Simulation summary

At the r2SCAN+rVV10 level, Ca2Cu2Br in P6_3/mmc shows a unit cell volume (10 atoms) of 235.3 Å³.
At the r2SCAN level, Ag6Ga2Al in P-1 shows a unit cell volume of 151.0 Å³ and a number of atoms in the cell of 9.